compound  symmetry  functional  result
B6 Mg3 Ni20  Fm-3m, #225  DFT (r2SCAN)  unit cell volume 1146 Å³; number of formula units Z 4
O6 Sn1 Ti1 Zn2  C2/m, #12  DFT-PBE  unit cell volume (Z = 2) 251.9 Å³
Bi1 Br4 Li1  C2/m, #12  DFT (r2SCAN)  unit cell volume (Z = 2) 381.8 Å³
Hf1 Mg1 O6 Y2  R-3, #148  PET-OMAD-S (machine-learned potential)  unit cell volume (hexagonal axes) 372.2 Å³; number of atoms in the cell 30
ZrGeO4  P21/m  DFT-PBEsol  unit cell volume (Z = 2) 136.5 Å³
Cd5 Mg1 S6  C222, #21  DFT (r2SCAN)  unit cell volume 598.5 Å³; number of atoms in the cell 24
CdHgTe2  P-4m2  r²SCAN+D3(BJ)  unit cell volume 139.2 Å³; number of formula units Z 1
Be11Al2C7  R3m  DFT (r2SCAN)  unit cell volume (hexagonal axes, 60 atoms) 453.6 Å³
Ta5 V2  R-3m, #166  DFT (LDA)  unit cell volume (hexagonal axes, Z = 3) 336.1 Å³
Ga1 In1 Zn1 Zr1  Pmmm, #47  DFT (r2SCAN)  unit cell volume (4 atoms) 73.08 Å³; volume per atom 18.27 Å³
Au1 Ga1 Sc1  P6_3/mmc, #194  DFT (r2SCAN)  unit cell volume 109.2 Å³; number of formula units Z 2
Li2 O6 Pb1 Te1  Pnn2, #34  r²SCAN+rVV10  unit cell volume (20 atoms) 216.0 Å³
Cl6 Pb2 Sn1  P2_12_12_1, #19  r²SCAN+rVV10  unit cell volume (Z = 4) 928.1 Å³; volume per atom 25.78 Å³
I2 Mg5 O12  R-3, #148  DFT (r2SCAN)  unit cell volume (hexagonal axes, Z = 3) 603.6 Å³; volume per atom 10.59 Å³
Ga1 I4 In2 Li1  P2/m, #10  GAM  unit cell volume (Z = 1) 338.6 Å³
Ni1 O6 Pa2  P321, #150  r²SCAN+U  unit cell volume (27 atoms) 363.1 Å³